First-principles data

1. La$_{12}$OCl$_{34}$ (space group #6), site: La5: r2SCAN+U ΔSCF, scaled to measurement energy of Ce³⁺'s lowest 4f-5d absorption 3.52 eV, energy of Ce³⁺'s 5d-4f emission 3.40 eV